DFT results

compound  symmetry  method  volume of the unit cell [Å³]  number of atoms in the cell
NaNbS$_{2}$  P6$_{3}$/mmc, no. 194  PET-MAD-S 1.6 (machine-learned potential)  142.9  8
Ag2VI3O11  Pbca  HSE06+D3  1899  136